Computed values

Formula  Symmetry  Functional  Bulk modulus [GPa]
Rb3InS3  C2/m  r2SCAN+rVV10  22